τ-MnAl (space group No. 123); LDA (remark: doubtful: it relaxed to a cell whose proportions differ from the given one's by over 8%); cell volume V (Z = 1): 24.49 Å³
Sn(SeO3)2 (space group No. 146); r2SCAN+rVV10; conventional cell volume (hexagonal axes, Z = 3): 390.1 Å³; volume per atom: 14.45 Å³
PbGe2SiO8 (space group No. 35); PET-OMAD-S (machine-learned potential); conventional cell volume (Z = 2): 242.2 Å³
Cs2AgF4 (space group No. 64); r2SCAN; unit-cell volume (28 atoms): 595.3 Å³
Ir4Cu (space group No. 87); r2SCAN+D3(BJ); conventional cell volume (10 atoms): 136.0 Å³
Ge2Sn3 (space group No. 74); GFN1-xTB (tight binding); conventional cell volume: 587.0 Å³; number of formula units Z: 4
Pb3HfZr2Se9 (space group P3m1); PET-OMat-S (machine-learned potential); unit cell volume (15 atoms): 456.9 Å³
ScGaN2 (space group P3m1); PBEsol; unit cell volume: 51.78 Å³; number of formula units Z: 1; volume per atom: 12.94 Å³
matlockite-type BaFI (space group P4/nmm); PBEsol; unit cell volume (Z = 2): 166.4 Å³
BaSnV2O8 (space group No. 164); PBEsol; unit cell volume (Z = 1): 194.8 Å³; volume per atom: 16.23 Å³
AgGa3Sn (space group No. 11); r2SCAN; unit cell volume: 205.6 Å³; number of formula units Z: 2; volume per atom: 20.56 Å³
Co2Cu2In3Al3 (space group No. 6); revPBE; conventional cell volume: 170.5 Å³; number of formula units Z: 1; volume per atom: 17.05 Å³
Mo(PO4)N (space group No. 85); r2SCAN+rVV10; cell volume: 166.7 Å³; number of atoms in the cell: 14; volume per atom: 11.91 Å³
MoO3·H2O (space group No. 5); r2SCAN+rVV10; unit cell volume: 291.2 Å³; number of formula units Z: 4
In3Ga3Sb5As (space group No. 156); PET-OMat-S (machine-learned potential); unit cell volume: 385.7 Å³; number of formula units Z: 1; volume per atom: 32.14 Å³
Y2IrGe (space group No. 38); r2SCAN; conventional cell volume (8 atoms): 177.9 Å³
MgLi2SiS4 (space group No. 1); r2SCAN; unit cell volume: 332.9 Å³; number of formula units Z: 2; volume per atom: 20.81 Å³
CuFeHf2O6 (space group R3); PET-OMat-S (machine-learned potential); cell volume (hexagonal axes, Z = 3): 356.0 Å³
BaSrCu2O4 (space group No. 38); PBE; conventional cell volume: 257.3 Å³; number of formula units Z: 2
Fe3CoB3 (space group C2/m); r2SCAN; cell volume V: 237.4 Å³; number of formula units Z: 4
MgCu6Ga6 (space group Immm); r2SCAN; unit cell volume: 365.6 Å³; number of atoms in the cell: 26
LuAsTe (space group No. 129); PBEsol; volume of the conventional unit cell: 137.7 Å³; number of atoms in the cell: 6
Ag5GaAs (space group No. 123); OFR2; volume of the conventional unit cell: 125.8 Å³; number of atoms in the cell: 7
KNbF6 (space group No. 225); HSE06; unit-cell volume: 759.5 Å³; number of atoms in the cell: 32
Rb2KCu3AsP (space group No. 160); r2SCAN; unit cell volume (hexagonal axes, 24 atoms): 623.3 Å³
CuAl2Cr3S8 (space group No. 160); r2SCAN; cell volume (hexagonal axes, 42 atoms): 735.8 Å³
monoclinic WP2; PBEsol; conventional cell volume (Z = 4): 173.5 Å³
Y4AsBiSb2 (space group No. 65); HSE06; volume of the conventional unit cell (16 atoms): 459.5 Å³; volume per atom: 28.72 Å³
Au6Pd (space group No. 123); LDA; unit cell volume (7 atoms): 124.4 Å³
Ag2CuAuGa8 (space group No. 139); r2SCAN+rVV10; cell volume: 431.6 Å³; number of formula units Z: 2; volume per atom: 17.98 Å³
Mg2CdZnSe4 (space group R3m); HSE06; volume of the unit cell (hexagonal axes, 24 atoms): 627.2 Å³
NiAl2 (space group No. 225); MS2; unit cell volume (Z = 4): 178.3 Å³